Calculated properties

crystal; symmetry; functional; remark; result
zincblende AlP; F-43m, #216; DFT-PBE; -; "cell volume 166.9 Å³; number of formula units Z 4"
Nb3VTe8; R-3m, #166; r2SCAN+D3(BJ); not the ground state; "cell volume (hexagonal axes) 985.1 Å³; number of formula units Z 3; volume per atom 27.36 Å³"
PbN2S2; P212121; r2SCAN+rVV10; -; "cell volume 392.4 Å³; number of atoms in the cell 20; volume per atom 19.62 Å³"
In2CCl2; P-3m1, #164; hybrid DFT (HSE06); -; cell volume (Z = 1) 107.2 Å³
ordered Sc0.5Ga0.5N; R-3m, #166; PET-OMat-S (machine-learned potential); -; "cell volume (hexagonal axes) 128.1 Å³; number of atoms in the cell 12"
CaAgCoF6; P212121; r2SCAN+U; -; cell volume (Z = 4) 513.4 Å³
ZnCN2; P42/mmc; DFT-PBEsol; -; "cell volume 102.4 Å³; number of formula units Z 2"
BaAg2S2; P-3m1, #164; DFT (r2SCAN); -; "cell volume 120.3 Å³; number of formula units Z 1; volume per atom 24.06 Å³"